When SrZnBi2 [I4/mmm] is calculated with r2SCAN meta-GGA, the unit cell volume is 480.2 Å³ and the number of atoms in the cell is 16.
When monoclinic potassium gallium disulfide (KGaS$_{2}$) [C2/c, No. 15] is calculated with HSE06 hybrid DFT, the unit cell volume is 1619 Å³ and the number of atoms in the cell is 64.
When monoclinic K$_{2}$GaInO$_{4}$ [P2/m, No. 10] is calculated with DFT (PBEsol), the unit cell volume is 106.0 Å³ and the number of atoms in the cell is 8.
We ran HSE12s on hcp Al [P63/mmc] and found that its unit cell volume (2 atoms) is 32.78 Å³.